Calculations on rhombohedral Ca2IrZn3 (space group R-3m) with r2SCAN meta-GGA yield a shear modulus of 36.9 GPa, a tensile modulus of 96.5 GPa, a Poisson's ratio of 0.31, a crystal density of 7.05 g/cm³, a bulk modulus of elasticity of 83.2 GPa and a universal anisotropy of 0.68.